First-principles data

| Compound | Symmetry | Functional | Result |
|---|---|---|---|
| monoclinic Ni₄Mo₃WS₁₆ | C2 | BEEF-vdW | cell volume (48 atoms) 814.2 Å³; volume per atom 16.96 Å³ |
| In4As3Sb | Amm2 | PBEsol+D3 | cell volume 475.6 Å³; number of formula units Z 2 |
| orthorhombic ordered Hg₀.₅Zn₀.₅Te | Pna2₁ | r2SCAN+rVV10 | cell volume (16 atoms) 498.9 Å³; volume per atom 31.18 Å³ |
| tetragonal Ta₃VO₁₀ | P4̄ | PBE | cell volume (14 atoms) 194.1 Å³ |
| orthorhombic Ba₂SiS₄ | Ama2 | r2SCAN | cell volume (28 atoms) 800.0 Å³; volume per atom 28.57 Å³ |
| orthorhombic BaSrTi₂O₆ | Pmm2 | PET-OMat-S (machine-learned potential) | cell volume (10 atoms) 129.4 Å³ |
| monoclinic Fe₂MoTe₆ | C2/m | rVV10 | cell volume (18 atoms) 445.3 Å³ |
| rhombohedral Ti₂Pt₂GeSn | R3m | LDA | cell volume (hexagonal axes) 323.1 Å³; number of formula units Z 3 |
| cubic ScPb₂TaS₆ | Fm3̄m | PBE | cell volume 943.3 Å³; number of atoms in the cell 40; volume per atom 23.58 Å³ |
| KBiO2 | C2/c | r2SCAN | cell volume 305.7 Å³; number of atoms in the cell 16; volume per atom 19.11 Å³ |
| orthorhombic Zr₂NbB₄ | Immm | PET-MAD-S 1.6 (machine-learned potential) | cell volume 161.1 Å³; number of formula units Z 2; volume per atom 11.51 Å³ |
| NaHg2GaS4 | I-42m | r2SCAN | cell volume 392.0 Å³; number of formula units Z 2 |